C3N6Y2 in C2/m
functional: r2SCAN
a-axis CTE at 300 K: 15.3 ppm/°C
coefficient of linear thermal expansion (CLTE) parallel to b at 300 K: 11.8 ppm/°C
linear thermal expansion coefficient along the c axis at 300 K: -0.5 ppm/°C